Calculated properties

BaSrAg2P2 (space group P-3m1), at 300 K by r²SCAN+rVV10 → lattice thermal conductivity along the a axis 4.4 W/m·K, κ_ph ∥ b 4.4 W/m·K, κ_L,c 3.0 W/m·K
Mg2SeS (space group P3m1), at 300 K by DFT-r2SCAN → κ_lat 19 W/m·K, k_L (no isotope scattering) 21 W/m·K, lattice thermal conductivity at a grain size of 100 nm 10 W/m·K, lattice thermal diffusivity 13 mm²/s, constant-volume heat capacity 1.52 MJ/(m³ K), C_v-weighted anharmonic phonon linewidth as % of frequency 0.74
MnRh2Te2Se2 (space group C2/m, no. 12), calculated at 300 K by DFT-r2SCAN (remark: metallic, and in good metals electrons carry most of the heat; the lattice part leaves out scattering by electrons, so may be too high) → lattice thermal conductivity along the a axis 2.1 W/m·K, κ_ph ∥ b 4.6 W/m·K, κ_L,c 3.5 W/m·K
SrBiO2F (space group P21/m, no. 11), calculated at 300 K by DFT-r2SCAN → κ_lat 3.0 W/m·K, k_L (no isotope scattering) 3.0 W/m·K, lattice thermal conductivity at a grain size of 100 nm 2.2 W/m·K, lattice thermal diffusivity 1.6 mm²/s, constant-volume heat capacity 1.90 MJ/(m³ K), C_v-weighted anharmonic phonon linewidth as % of frequency 3.9
BiSe2 (space group C2/m, no. 12), calculated at 300 K by r²SCAN+rVV10 → κ_lat 2.0 W/m·K, k_L (no isotope scattering) 2.0 W/m·K, lattice thermal conductivity at a grain size of 100 nm 1.4 W/m·K, lattice thermal diffusivity 1.4 mm²/s, constant-volume heat capacity 1.37 MJ/(m³ K), C_v-weighted anharmonic phonon linewidth as % of frequency 3.1
Mg3MoN3 (space group Cmcm), at 300 K by DFT-r2SCAN → κ_lat 9.4 W/m·K, k_L (no isotope scattering) 9.7 W/m·K, lattice thermal conductivity at a grain size of 100 nm 5.5 W/m·K, lattice thermal diffusivity 3.5 mm²/s, constant-volume heat capacity 2.67 MJ/(m³ K), C_v-weighted anharmonic phonon linewidth as % of frequency 1.6
NiTi2O5 (space group C2/c), at 300 K by r²SCAN+U → κ_lat 8.7 W/m·K, k_L (no isotope scattering) 8.7 W/m·K, lattice thermal conductivity at a grain size of 100 nm 5.8 W/m·K, lattice thermal diffusivity 2.9 mm²/s, constant-volume heat capacity 2.95 MJ/(m³ K), C_v-weighted anharmonic phonon linewidth as % of frequency 2.3
La3ONSe2 (space group C2/m, no. 12), calculated at 600 K by DFT-r2SCAN → κ_lat 1.3 W/m·K, k_L (no isotope scattering) 1.4 W/m·K, lattice thermal conductivity at a grain size of 100 nm 1.1 W/m·K, lattice thermal diffusivity 0.81 mm²/s, constant-volume heat capacity 1.66 MJ/(m³ K), C_v-weighted anharmonic phonon linewidth as % of frequency 4.7